Simulation summary

According to r2SCAN+U+rVV10, Rb2NiBr2Cl2 [Cmmm, no. 65] has a hole mass (along a) of 1.7 m_e and a hole mass (along b) of 3.4 m_e.
According to r2SCAN+rVV10, BaLaCuSe3 [Cmcm] has a hole mass (along a) of 0.78 m_e, a hole mass (along b) of 1.4 m_e and a hole mass (along c) of 1.8 m_e.
At the r2SCAN+rVV10 level, Tl3Re2OBr10 [I4/mmm, no. 139] shows a hole mass (in the ab plane) of 6.7 m_e and a hole mass (along c) of 1.2 m_e.
According to r2SCAN, SrZnOSe [Cmc21] has a hole mass (along a) of 0.30 m_e, a hole mass (along b) of 1.4 m_e and a hole mass (along c) of 2.9 m_e.
At the r2SCAN level, K4V2O5Se2 [C2/m, no. 12] shows a hole mass (along b) of 1.8 m_e and a hole mass (along a) of 4.5 m_e.
At the r2SCAN+rVV10 level, Ba(H2PO2)2 [Ccce, no. 68] shows a hole mass (along a) of 0.99 m_e, a hole mass (along b) of 1.7 m_e and a hole mass (along c) of 8.6 m_e.
According to r2SCAN+rVV10, Rb2BaCd2Se4 [C2/m, no. 12] has a hole mass (along c) of 0.53 m_e, a hole mass (along b) of 1.5 m_e and a hole mass (normal to the bc plane) of 40 m_e.
According to r2SCAN, ordered Zr0.5Ti0.5O2 [C2/m, no. 12] has a hole mass (along b) of 2.6 m_e, a hole mass (at 29° from [101]) of 4.3 m_e and a hole mass (at 5° from [10−1]) of 12 m_e.
At the r2SCAN+rVV10 level, Tl2ZrI2Br4 [C2/m, no. 12] shows a hole mass (at 14° from the normal to the bc plane) of 1.1 m_e, a hole mass (at 14° from c) of 1.4 m_e and a hole mass (along b) of 3.8 m_e.
According to r2SCAN+rVV10, C6H16Cl2GeP2 [C2/c, no. 15] has a hole mass (along b) of 4.1 m_e, a hole mass (at 8° from the normal to the bc plane) of 6.5 m_e and a hole mass (at 8° from c) of 20 m_e.
At the r2SCAN+rVV10 level, Rb6HBr3F2 [C2/m, no. 12] shows a hole mass (at 7° from the normal to the ab plane) of 5.3 m_e, a hole mass (at 7° from a) of 15 m_e and a hole mass (along b) of 16 m_e.
At the r2SCAN+rVV10 level, C7H13Cl2N3OPt [P-1, no. 2] shows a hole mass (at 9° from [101]) of 4.9 m_e and a hole mass (at 25° from the normal to the bc plane) of 21 m_e.